Computed values

crystal  symmetry  functional  remark  highest Γ-point phonon frequency [cm⁻¹]
Cs12Zr6AsF33  P1  r²SCAN  without LO-TO splitting  576